formula & symmetry & functional & computed least direct gap [eV] & computed band gap with spin-orbit coupling [eV] \\
\hline
triclinic C$_{15}$H$_{13}$NO$_{2}$ & No. 2 & HSE06 & 2.26 & 2.22 \\